Calculated properties

AgCoTeO6 [Cc] was studied in hybrid DFT (HSE06), where its computed band-gap energy equals 1.7 eV.